Computed values

C₁₂H₂₄MnN₁₀O₁₀ (P-1, #2) was studied in r2SCAN+rVV10, where its elastic constant C45 equals -6.6 GPa, its elastic constant C46 equals 0.9 GPa and its elastic constant C56 equals -1.6 GPa.

Within r²SCAN, Mo2CrFe3 (R-3m) is found to have an incompressibility of 170 GPa.

Within r²SCAN, MgPt₅P (100) (P4/mmm, #123) (terminated by Pt₃P over MgPt₂) is found to have a workfunction of 5.36 eV.

Mg incorporated on the Al sublattice (Mg_Al) in aluminium orthovanadate (P-1, #2) (site 2i at 0.46 0.38 0.71) was studied in DD-RSH-CAM (remark: further charges may be stable), where its (0/-) CTL above the VBM equals 2.20 eV and its (0/-) CTL below the CBM equals 4.41 eV.

Within r²SCAN, Li₄NdHo₃Se₈ (R-3m, #166) is found to have an E_above_hull of 5 meV per atom and a ρ of 5.76 g/cm³.

a cubic BN(100)/orthorhombic InGaN₂(100) [wurtzite (11-20)] stack was studied in r2SCAN+rVV10 with HSE06 band edges, where its valence band offset (BN relative to InGaN₂) equals 0.0710 eV and its conduction band offset (BN relative to InGaN₂) equals 4.27 eV.

SrTa₂Si₂C (P4/mmm, #123) was studied in rVV10, where its N(E) within ~0.2 eV of EF equals 0.434 states/eV per atom.

Within r²SCAN, AuCu2Sn4 (R-3m) is found to have a ΔHf of -0.01 eV atom⁻¹.

A missing O atom (V_O) in dolomite-type barium titanium borate (R-3, #148) (in the growth that favours it most) was studied in r2SCAN with HSE06 band edges (remark: further charges may be stable; The perfect crystal gains by a distortion that a defect or a carrier set off in another calculation, so it is probably unstable at 0 K, and these numbers are for the undistorted form), where its defect formation energy at the valence band maximum (q = +2) equals -5.46 eV and its defect formation energy at the valence band maximum (q = +1) equals -2.41 eV.

Within r2SCAN+rVV10, iodine oxytrifluoride (P2₁2₁2₁, #19) is found to have an elastic constant C44 of 26.1 GPa, an elastic constant C55 of 12.9 GPa and an elastic constant C66 of 18.4 GPa.

Within r2SCAN+rVV10, Li₂AgIBr₂ (Cmc2₁, #36) is found to have a c-axis electron effective mass of 0.35 m_e, an electron effective mass along [010] of 0.37 m_e and an a-axis electron effective mass of 0.41 m_e.

In₆BAs₇ (R3m, #160) was studied in HSE06, where its ΔHf equals -0.15 eV atom⁻¹.